| Compound | Space group | Case | Functional | Remark | Result |
|---|---|---|---|---|---|
| tetragonal PtRh<sub>2</sub>Mn | I-4m2 | - | r²SCAN | - | electric field gradient V<sub>zz</sub> at Mn 0.27 ×10²¹ V/m²; asymmetry parameter of the electric field gradient at Mn 0.00; absolute value of eQV_zz/h at the manganese nucleus 2.17 MHz; frequency of the uppermost Mn NQR line 0.651 MHz |
| Hf3Fe8Sn | R3m | - | r²SCAN | - | magnetisation μ<sub>0M</sub> 1.07 T; spin polarization at E<sub>F</sub> -8 % |
| hexagonal BiKCs<sub>2</sub> | P6<sub>3</sub>/mmc | - | r²SCAN+rVV10 | - | effective mass of conduction electrons within the a–b plane 0.18 m_0; c-axis electron effective mass 0.16 m_0 |
| Pt in place of Ti at the interface of C49-TiSi2(131) on Si(111) | - | 1.3×10¹⁴ per cm² | r²SCAN | another sort of site lies lower; an idealized interface; this method failed its lab check | Schottky barrier height for electrons 0.53 eV; Schottky barrier height to p-type material, φ<sub>Bp</sub> 0.25 eV |
| rhombohedral SnIn<sub>2</sub>CdO<sub>6</sub> | R3 | - | HSE | - | calculated smallest valence-to-conduction band gap at the same k-point 2.628 eV |
| monoclinic LaBO<sub>3</sub> | - | oxygen monovacancy (V<sub>O</sub>), Wyckoff position 2e (0.83, 0.25, 0.88), at the chemical potential limit most favorable to the defect | r²SCAN with HSE06 band edges | - | formation energy with the Fermi level at midgap 0.72 eV |
| pseudocubic Si<sub>3</sub>P<sub>4</sub> | P-43m | vanadium replacing silicon | r²SCAN with HSE06 band edges | - | number of unpaired electrons in the 0 charge state 1 |
| monoclinic C<sub>10</sub>H<sub>9</sub>Br<sub>4</sub>N<sub>3</sub>Pt | P2<sub>1</sub>/m | - | r²SCAN+rVV10 | - | average volume of platinum atoms by Bader partitioning 14.9 Å³; average volume of carbon atoms by Bader partitioning 9.9 Å³; average volume of nitrogen atoms by Bader partitioning 12.1 Å³; average volume of hydrogen atoms by Bader partitioning 5.6 Å³; average volume of bromine atoms by Bader partitioning 35.2 Å³ |
| trigonal InSbCl<sub>6</sub> | P3 | - | r²SCAN+rVV10 | - | In–Cl nearest-neighbor distance 2.53 Å; Sb–Cl nearest-neighbor distance 2.66 Å |
| trigonal PtSnHfSe<sub>6</sub> | P3m1 | - | HSE03 | - | calculated smallest valence-to-conduction band gap at the same k-point 1.502 eV |
| monoclinic Zr<sub>4</sub>HfC<sub>4</sub> | C2/m | - | r²SCAN | - | ΔE<sub>f</sub> -0.96 eV per atom |
| C13H19F2NO5 | P-1 | - | r²SCAN+rVV10 | - | electron effective mass at 4° from the normal to the ab plane 1.8 m_0; effective electron mass at 3° to the a direction 12 m_0 |